First-principles data

Cu2MgGeTe4 [I-42m] | r2SCAN+rVV10 and r2SCAN | highest longitudinal piezoelectric constant e 0.03 C/m2 | maximum d33 over all directions 0.5 pC/N | highest shear-mode piezoelectric charge coefficient 1.6 pC/N | abs(dh) 0.0 pC/N | maximum longitudinal piezoelectric voltage coefficient 3.9 mV m/N | max. thickness-mode k² 0.0 %
ZrTi₂Pt₄Sb₄ [I4̄2m, No. 121] | r²SCAN | highest longitudinal piezoelectric constant e 0.23 C/m2 | maximum d33 over all directions 1.9 pC/N | highest shear-mode piezoelectric charge coefficient 3.7 pC/N | abs(dh) 0.0 pC/N | maximum longitudinal piezoelectric voltage coefficient 10.3 mV m/N | max. thickness-mode k² 0.1 %
ZnAlPSe [R3m, No. 160] | r²SCAN | highest longitudinal piezoelectric constant e 0.13 C/m2 | maximum d33 over all directions 0.9 pC/N | highest shear-mode piezoelectric charge coefficient 1.3 pC/N | abs(dh) 0.9 pC/N | maximum longitudinal piezoelectric voltage coefficient 10.1 mV m/N | max. thickness-mode k² 0.1 %
NiCo4VS8 [R3m] | r2SCAN+U and HSE06 | highest longitudinal piezoelectric constant e 0.49 C/m2 | maximum d33 over all directions 4.9 pC/N | highest shear-mode piezoelectric charge coefficient 10.4 pC/N | abs(dh) 2.3 pC/N | maximum longitudinal piezoelectric voltage coefficient 37.4 mV m/N | max. thickness-mode k² 1.1 %
Na4FeO3 [Cc] | r2SCAN+U and HSE06 | highest longitudinal piezoelectric constant e 0.60 C/m2 | maximum d33 over all directions 9.7 pC/N | highest shear-mode piezoelectric charge coefficient 13.1 pC/N | abs(dh) 4.8 pC/N | maximum longitudinal piezoelectric voltage coefficient 113 mV m/N | max. thickness-mode k² 5.0 %
ScCrV2O6 [P1] | r2SCAN+U and HSE06 | highest longitudinal piezoelectric constant e 0.84 C/m2 | maximum d33 over all directions 4.4 pC/N | highest shear-mode piezoelectric charge coefficient 9.1 pC/N | abs(dh) 0.9 pC/N | maximum longitudinal piezoelectric voltage coefficient 34.7 mV m/N | max. thickness-mode k² 1.7 %
AgMg₂GaSe₄ [I4̄2m, No. 121] | r2SCAN+rVV10 and r2SCAN | highest longitudinal piezoelectric constant e 0.22 C/m2 | maximum d33 over all directions 4.5 pC/N | highest shear-mode piezoelectric charge coefficient 8.6 pC/N | abs(dh) 0.0 pC/N | maximum longitudinal piezoelectric voltage coefficient 62.8 mV m/N | max. thickness-mode k² 0.8 %
LiZnP (lithium zinc phosphide) [F4̄3m, No. 216] | r²SCAN | highest longitudinal piezoelectric constant e 0.76 C/m2 | maximum d33 over all directions 6.2 pC/N | highest shear-mode piezoelectric charge coefficient 10.7 pC/N | abs(dh) 0.0 pC/N | maximum longitudinal piezoelectric voltage coefficient 46.6 mV m/N | max. thickness-mode k² 2.9 %
CuMgMn3O8 [Cm] | r2SCAN+U and HSE06 | highest longitudinal piezoelectric constant e 0.46 C/m2 | maximum d33 over all directions 3.2 pC/N | highest shear-mode piezoelectric charge coefficient 5.7 pC/N | abs(dh) 1.8 pC/N | maximum longitudinal piezoelectric voltage coefficient 29.9 mV m/N | max. thickness-mode k² 1.0 %
Li7TaO6 [R3] | r²SCAN | highest longitudinal piezoelectric constant e 0.64 C/m2 | maximum d33 over all directions 6.4 pC/N | highest shear-mode piezoelectric charge coefficient 12.3 pC/N | abs(dh) 1.0 pC/N | maximum longitudinal piezoelectric voltage coefficient 58.8 mV m/N | max. thickness-mode k² 2.4 %
Bi2GeSe4 [R3m] | r2SCAN+rVV10 and r2SCAN | highest longitudinal piezoelectric constant e 0.84 C/m2 | maximum d33 over all directions 29.3 pC/N | highest shear-mode piezoelectric charge coefficient 34.3 pC/N | abs(dh) 18.2 pC/N | maximum longitudinal piezoelectric voltage coefficient 137 mV m/N | max. thickness-mode k² 9.2 %
ordered MgTe₀.₇₅S₀.₂₅ [Pmn2₁, No. 31] | r2SCAN+rVV10 and r2SCAN | highest longitudinal piezoelectric constant e 0.36 C/m2 | maximum d33 over all directions 9.1 pC/N | highest shear-mode piezoelectric charge coefficient 12.9 pC/N | abs(dh) 0.4 pC/N | maximum longitudinal piezoelectric voltage coefficient 127 mV m/N | max. thickness-mode k² 2.8 %
Mg₂TaVO₆ [R3, No. 146] | r2SCAN+U and HSE06 | highest longitudinal piezoelectric constant e 0.71 C/m2 | maximum d33 over all directions 3.8 pC/N | highest shear-mode piezoelectric charge coefficient 7.2 pC/N | abs(dh) 0.5 pC/N | maximum longitudinal piezoelectric voltage coefficient 19.9 mV m/N | max. thickness-mode k² 0.9 %
CaGe₂VO₇ [C2, No. 5] | r2SCAN+U and HSE06 | highest longitudinal piezoelectric constant e 1.67 C/m2 | maximum d33 over all directions 20.0 pC/N | highest shear-mode piezoelectric charge coefficient 46.7 pC/N | abs(dh) 3.8 pC/N | maximum longitudinal piezoelectric voltage coefficient 101 mV m/N | max. thickness-mode k² 9.2 %
AgB3O5 [Pna21] | r²SCAN | highest longitudinal piezoelectric constant e 0.27 C/m2 | maximum d33 over all directions 2.0 pC/N | highest shear-mode piezoelectric charge coefficient 6.1 pC/N | abs(dh) 1.0 pC/N | maximum longitudinal piezoelectric voltage coefficient 32.1 mV m/N | max. thickness-mode k² 0.6 %
La₃InS₆ [P2₁2₁2, No. 18] | r²SCAN | highest longitudinal piezoelectric constant e 0.22 C/m2 | maximum d33 over all directions 3.6 pC/N | highest shear-mode piezoelectric charge coefficient 11.5 pC/N | abs(dh) 0.0 pC/N | maximum longitudinal piezoelectric voltage coefficient 21.5 mV m/N | max. thickness-mode k² 0.3 %
ZrSiTe₄ [Cmc2₁, No. 36] | r2SCAN+rVV10 and r2SCAN | highest longitudinal piezoelectric constant e 0.39 C/m2 | maximum d33 over all directions 8.6 pC/N | highest shear-mode piezoelectric charge coefficient 12.6 pC/N | abs(dh) 8.2 pC/N | maximum longitudinal piezoelectric voltage coefficient 72.6 mV m/N | max. thickness-mode k² 2.4 %
CaLaGa₃OS₆ [P2₁, No. 4] | r²SCAN | highest longitudinal piezoelectric constant e 0.23 C/m2 | maximum d33 over all directions 3.3 pC/N | highest shear-mode piezoelectric charge coefficient 5.2 pC/N | abs(dh) 2.0 pC/N | maximum longitudinal piezoelectric voltage coefficient 32.9 mV m/N | max. thickness-mode k² 0.5 %
Nb₂Co₂AlSb [I4̄2d, No. 122] | r²SCAN | highest longitudinal piezoelectric constant e 1.11 C/m2 | maximum d33 over all directions 6.5 pC/N | highest shear-mode piezoelectric charge coefficient 11.4 pC/N | abs(dh) 0.0 pC/N | maximum longitudinal piezoelectric voltage coefficient 20.6 mV m/N | max. thickness-mode k² 1.4 %
CuGaI₄ [I4̄, No. 82] | r2SCAN+rVV10 and r2SCAN | highest longitudinal piezoelectric constant e 0.05 C/m2 | maximum d33 over all directions 2.0 pC/N | highest shear-mode piezoelectric charge coefficient 7.0 pC/N | abs(dh) 0.0 pC/N | maximum longitudinal piezoelectric voltage coefficient 35.9 mV m/N | max. thickness-mode k² 0.1 %
ordered Hg₀.₂₅Cd₀.₇₅Se [Pmn2₁, No. 31] | r2SCAN+rVV10 and r2SCAN | highest longitudinal piezoelectric constant e 0.33 C/m2 | maximum d33 over all directions 8.3 pC/N | highest shear-mode piezoelectric charge coefficient 14.4 pC/N | abs(dh) 0.8 pC/N | maximum longitudinal piezoelectric voltage coefficient 72.6 mV m/N | max. thickness-mode k² 1.2 %
rhabdophane-type neodymium(III) phosphate | r²SCAN | highest longitudinal piezoelectric constant e 0.00 C/m2 | maximum d33 over all directions 0.0 pC/N | highest shear-mode piezoelectric charge coefficient 0.7 pC/N | abs(dh) 0.0 pC/N | maximum longitudinal piezoelectric voltage coefficient 0.0 mV m/N | max. thickness-mode k² 0.0 %
Zn₃In₂O₆ [R3m, No. 160] | r²SCAN | highest longitudinal piezoelectric constant e 0.74 C/m2 | maximum d33 over all directions 3.8 pC/N | highest shear-mode piezoelectric charge coefficient 3.9 pC/N | abs(dh) 2.8 pC/N | maximum longitudinal piezoelectric voltage coefficient 23.0 mV m/N | max. thickness-mode k² 1.5 %
ZnBe3Te4 [P-43m] | r²SCAN | highest longitudinal piezoelectric constant e 0.22 C/m2 | maximum d33 over all directions 2.4 pC/N | highest shear-mode piezoelectric charge coefficient 4.2 pC/N | abs(dh) 0.0 pC/N | maximum longitudinal piezoelectric voltage coefficient 30.7 mV m/N | max. thickness-mode k² 0.5 %